At the DFT (PBE) level, CsUO3Cl (space group P21/m) shows a magnetic moment per formula unit of 0.00 μB.
At the revPBE+D3 level, ruthenium dioxide (RuO2) (space group Pa-3) shows a total magnetic moment of 0.00 μB per formula unit.
According to HSE06 hybrid DFT, lead hafnate (PbHfO3) (space group R-3) has a total spin moment per formula unit of 0.00 μB.
According to r2SCAN+rVV10, Ca3Pb2Bi2O12 (space group R-3) has a magnetic moment of 0.00 μB per formula unit.
At the optB86b-vdW level, TlAgSe2 (space group P-31m) shows a net magnetic moment of 0.00 μB/formula unit.
At the r2SCAN meta-GGA level, RbMnZnAs2 (space group I-4m2) shows a total spin moment of 4.0 μB/formula unit.
According to r2SCAN meta-GGA, MnRh7 (space group Fm-3m) has a magnetic moment per formula unit of 0.00 μB.
At the DFT (PBEsol) level, L12 FeNi3 (space group Pm-3m) shows a magnetic moment per formula unit of 4.75 μB.
According to r2SCAN meta-GGA, Rb4BaBi2 (space group R3m) has a magnetic moment of 0.00 μB per formula unit.
According to r2SCAN meta-GGA, MoCr4 (space group I4/m) has a total moment μ_tot of 0.00 μB per formula unit.
At the r2SCAN meta-GGA level, Cu2Mn3O8 (space group C2/m) shows a net magnetic moment per f.u. of 0.00 Bohr magnetons.
At the r2SCAN meta-GGA level, RbK3PO3N (space group P213) shows a magnetic moment per formula unit of 0.00 μB.
According to r2SCAN+U, Al2RuVO6 (space group R32) (remark: the magnetic order is undecided) has a net magnetic moment per f.u. of 1.0 Bohr magnetons.
According to r2SCAN+rVV10, Tl3In(SO4)4F4 (space group P-1) has a total spin moment of 0.00 μB per formula unit.
At the r2SCAN meta-GGA level, Cr2HfS4 (space group C2/m) shows a total magnetic moment per formula unit of 7.34 μB.
At the r2SCAN meta-GGA level, Al2Si7As2 (space group R3m) shows a net moment per formula unit of 0.00 μB.
According to r2SCAN+rVV10, Lu4Sc2CoO12 (space group P1) (remark: another spin order may be lower) has a net magnetic moment of 2.99 μB per formula unit.
At the r2SCAN+rVV10 level, BaCu6P2 (space group I4/mmm) shows a magnetic moment per formula unit of 0.00 μB.
At the LDA+U+SOC level, CsGdS2 (space group P63/mmc) (remark: other calculations of this phase find no net moment) shows a total spin moment of 6.94 μB per formula unit.
According to HSE06 hybrid DFT, In2VF6 (space group C2/m) (remark: another spin order may be lower) has a net moment per formula unit of 1.00 μB.
According to r2SCAN meta-GGA, Cs2MgGeCl6 (space group Amm2) has a total magnetic moment of 0.00 μB/formula unit.
According to HSE06 hybrid DFT, Ba2CaP2 (space group Cmc21) has a magnetic moment of 0.00 μB/formula unit.
According to r2SCAN meta-GGA, Na3LiGa3Ge3O12(OH) (space group R3c) has a total spin moment of 0.00 μB/formula unit.
According to r2SCAN meta-GGA, BaZnSn (space group P63/mmc) has a net magnetic moment of 0.00 μB/formula unit.